DFT results

With PET-OMAD-S (machine-learned potential), we obtain for TiN an orientation-averaged linear thermal expansion coefficient α_L(300 K) of 5.603 ×10⁻⁶ K⁻¹, a Grüneisen constant γ at 300 K of 1.455, an isobaric heat capacity at 300 K of 36.78 J/(mol K) and a 298.15 K entropy of 30.30 J/(mol K). Measurements on it find a linear thermal expansion coefficient of 9.4 10⁻⁶/K (mean), a heat capacity of 37.22 J/(mol K) (300 K) and a standard entropy of 7.24 cal/(mol K) (S(298.15 K) - S(0 K)).
Calculations on rock-salt NaCl (space group Fm-3m) with PBEsol yield an orientation-averaged linear thermal expansion coefficient α_L(300 K) of 38.09 ×10⁻⁶ K⁻¹, a Grüneisen constant γ at 300 K of 1.650, an isobaric heat capacity at 300 K of 50.54 J/(mol K) and a 298.15 K entropy of 71.98 J/(mol K). In experiments on NaCl (Fm-3m), the linear thermal expansion coefficient is 40 10⁻⁶/K (cubic, single crystal, 298 K), the Grüneisen parameter is 1.63 (298 K, thermal expansion), the heat capacity is 49.71 J/(mol K) (298 K) and the standard entropy is 17.2 cal/(mol K) (298 K, heat capacity integration).
Calculations on BeGeP2 (space group I-42d) with PBEsol yield an orientation-averaged linear thermal expansion coefficient α_L(300 K) of 4.432 ×10⁻⁶ K⁻¹, a Grüneisen constant γ at 300 K of 0.629, an isobaric heat capacity at 300 K of 78.96 J/(mol K) and a 298.15 K entropy of 80.24 J/(mol K).
With PBEsol, we obtain for chalcopyrite CuGaTe2 an orientation-averaged linear thermal expansion coefficient α_L(300 K) of 8.113 ×10⁻⁶ K⁻¹, a Grüneisen constant γ at 300 K of 0.925, an isobaric heat capacity at 300 K of 96.48 J/(mol K) and a 298.15 K entropy of 161.08 J/(mol K). When CuGaTe2 (I-42d) is measured, the linear thermal expansion coefficient is 6.9 10⁻⁶/K (chalcopyrite, 300 K).
With PBEsol, we obtain for rock-salt LiCl (space group No. 225) an orientation-averaged linear thermal expansion coefficient α_L(300 K) of 41.71 ×10⁻⁶ K⁻¹, a Grüneisen constant γ at 300 K of 1.875, an isobaric heat capacity at 300 K of 49.12 J/(mol K) and a 298.15 K entropy of 57.76 J/(mol K). Experimentally, it has a linear thermal expansion coefficient of 44.76 10⁻⁶/K (cubic, X-ray lattice constants), a Grüneisen parameter of 1.54 (expansion), a heat capacity of 47.99 J/(mol K) (298 K) and a standard entropy of 59.3 J/(mol K) (cubic, 298 K).
Calculations on CuAu3In8 (space group No. 221) with r2SCAN yield an orientation-averaged linear thermal expansion coefficient α_L(300 K) of 18.34 ×10⁻⁶ K⁻¹, a Grüneisen constant γ at 300 K of 2.213, an isobaric heat capacity at 300 K of 306.5 J/(mol K) and a 298.15 K entropy of 546.6 J/(mol K).
Calculations on Cu2InAlO4 (space group No. 10) with r2SCAN yield an orientation-averaged linear thermal expansion coefficient α_L(300 K) of 5.227 ×10⁻⁶ K⁻¹, a Grüneisen constant γ at 300 K of 0.904, an isobaric heat capacity at 300 K of 152.72 J/(mol K) and a 298.15 K entropy of 164.00 J/(mol K).
With r2SCAN, we obtain for fluorite-type PtAl2 (space group Fm-3m) an orientation-averaged linear thermal expansion coefficient α_L(300 K) of 7.957 ×10⁻⁶ K⁻¹, a Grüneisen constant γ at 300 K of 1.543, an isobaric heat capacity at 300 K of 69.51 J/(mol K) and a 298.15 K entropy of 87.06 J/(mol K).
With PET-OMAD-S (machine-learned potential), we obtain for altaite (PbTe) an orientation-averaged linear thermal expansion coefficient α_L(300 K) of 25.31 ×10⁻⁶ K⁻¹, a Grüneisen constant γ at 300 K of 2.518, an isobaric heat capacity at 300 K of 52.22 J/(mol K) and a 298.15 K entropy of 110.98 J/(mol K). When it is measured, the linear thermal expansion coefficient is 19.8 10⁻⁶/K (cubic, 300 K), the Grüneisen parameter is 2 (approximate value), the heat capacity is 50.2 J/(mol K) (rocksalt, 300 K) and the standard entropy is 110 J/(mol K) (altaite, 298.15 K).
With r2SCAN, we obtain for chalcopyrite AgGaSe2 an orientation-averaged linear thermal expansion coefficient α_L(300 K) of 6.697 ×10⁻⁶ K⁻¹, a Grüneisen constant γ at 300 K of 0.729, an isobaric heat capacity at 300 K of 95.64 J/(mol K) and a 298.15 K entropy of 164.04 J/(mol K). When it is measured, the linear thermal expansion coefficient is 6.5 10⁻⁶/K (chalcopyrite, 301 K, average over axes, X-ray powder diffraction) and the standard entropy is 159.6 J/(mol K) (298 K, EMF).
Calculations on YTlTe2 (space group No. 12) with PET-OMAD-S (machine-learned potential) yield an orientation-averaged linear thermal expansion coefficient α_L(300 K) of 19.39 ×10⁻⁶ K⁻¹, a Grüneisen constant γ at 300 K of 1.647, an isobaric heat capacity at 300 K of 100.84 J/(mol K) and a 298.15 K entropy of 201.80 J/(mol K).
With r2SCAN, we obtain for Ga2S2Se (space group No. 109) an orientation-averaged linear thermal expansion coefficient α_L(300 K) of 7.583 ×10⁻⁶ K⁻¹, a Grüneisen constant γ at 300 K of 0.477, an isobaric heat capacity at 300 K of 113.05 J/(mol K) and a 298.15 K entropy of 158.15 J/(mol K).